{"formula": "cubic BaSnO3", "sg": "Pm-3m", "xc": "an independent-particle absorption spectrum (r²SCAN, shifted to G0W0's gap)", "birefringence at 285 nm": 0.000, "refractive index n (λ = 285 nm)": 2.11, "calculated blueshift of the optical absorption onset from the electronic band gap [eV]": 0.47, "observed": "refractive index = 2.2 (cubic perovskite, single crystal, at 400 nm)"}